{"compound": "TiMo2CrC4", "space_group": "Pmm2", "method": "PBEsol+DMFT", "electronic heat capacity coefficient γ [mJ/(mol K²)]": 18.616}
{"compound": "Ti7O13", "space_group": "P-1", "method": "r²SCAN+U", "vibrational entropy (50 K) [J/(mol K)]": 10, "vibrational entropy (100 K) [J/(mol K)]": 56, "vibrational entropy (200 K) [J/(mol K)]": 192, "vibrational entropy (298 K) [J/(mol K)]": 324, "vibrational entropy (600 K) [J/(mol K)]": 620, "vibrational entropy (1000 K) [J/(mol K)]": 862, "measured": "standard entropy = 356.72 J/(mol K) (298 K)"}
{"compound": "tetragonal Ni2Rh2Zn", "space_group": "I4/mmm, tetragonal", "system": "double counting: fixed, bands: r2scan, kelvin: 600", "method": "r²SCAN+DMFT at 600 K with a fixed double counting", "magnetic ions' share of the states at the poorer edge of the gap by DMFT, taken as 0 if there is no gap or a wide band sets it [%]": 0.00, "electronic heat capacity coefficient by DMFT [mJ/(mol K²)]": 27.0}
{"compound": "Ba3Nb2TiO9", "space_group": "P-3m1", "system": "at 20 GPa", "method": "PBEsol+DMFT", "electronic heat capacity coefficient γ [mJ/(mol K²)]": 12.43}
{"compound": "orthorhombic Sr2YScNi4Zn2", "space_group": "C222, orthorhombic", "method": "PBEsol+DMFT", "electronic heat capacity coefficient γ [mJ/(mol K²)]": 14.17}
{"compound": "Hf4Co2In3Ga2", "space_group": "P2/m", "method": "DFT (r2SCAN)", "energy above hull [meV/atom]": 33, "cohesive energy [eV/atom]": 4.73, "states at Fermi level [per eV per atom]": 0.32, "unenhanced Sommerfeld coefficient [mJ/(mol K²)]": 8.2, "density [g/cm³]": 10.66, "formation energy with spin-orbit coupling [eV/atom]": -0.395}
{"compound": "amorphous Hf59Al36Zr5 oxide", "method": "r²SCAN+rVV10", "remark": "a learned potential made the glass", "vibrational entropy at 300 K [k_B per atom]": 2.14, "zero-point energy [meV/atom]": 75.1}
{"compound": "C10H10Br4MnN2", "space_group": "C2/c", "method": "r²SCAN+rVV10", "vibrational entropy (50 K) [J/(mol K)]": 65, "vibrational entropy (100 K) [J/(mol K)]": 162, "vibrational entropy (200 K) [J/(mol K)]": 300, "vibrational entropy (298 K) [J/(mol K)]": 405, "vibrational entropy (600 K) [J/(mol K)]": 662, "vibrational entropy (1000 K) [J/(mol K)]": 913}
{"compound": "ZnSnF4", "space_group": "P-1", "method": "DFT (r2SCAN)", "isochoric heat capacity (50 K) [J/(mol K)]": 34.8, "isochoric heat capacity (100 K) [J/(mol K)]": 76.8, "isochoric heat capacity (200 K) [J/(mol K)]": 118.8, "isochoric heat capacity (298 K) [J/(mol K)]": 133.8, "isochoric heat capacity (600 K) [J/(mol K)]": 145.2, "isochoric heat capacity (1000 K) [J/(mol K)]": 148.2}
{"compound": "Ca2YW2O8(AsO4)", "space_group": "I41/a", "method": "DFT (r2SCAN)", "isochoric heat capacity (50 K) [J/(mol K)]": 52, "isochoric heat capacity (100 K) [J/(mol K)]": 144, "isochoric heat capacity (200 K) [J/(mol K)]": 265, "isochoric heat capacity (298 K) [J/(mol K)]": 331, "isochoric heat capacity (600 K) [J/(mol K)]": 409, "isochoric heat capacity (1000 K) [J/(mol K)]": 434}
{"compound": "trigonal K2BaO2", "space_group": "P-3m1, trigonal", "method": "r²SCAN, harmonic, at constant volume", "harmonic heat capacity at 298 K by r2SCAN [J/(mol K)]": 116.5}
{"compound": "SrVSi2O6", "space_group": "C2/c", "method": "r²SCAN+U", "isochoric heat capacity (50 K) [J/(mol K)]": 20, "isochoric heat capacity (100 K) [J/(mol K)]": 63, "isochoric heat capacity (200 K) [J/(mol K)]": 130, "isochoric heat capacity (298 K) [J/(mol K)]": 169, "isochoric heat capacity (600 K) [J/(mol K)]": 220, "isochoric heat capacity (1000 K) [J/(mol K)]": 237}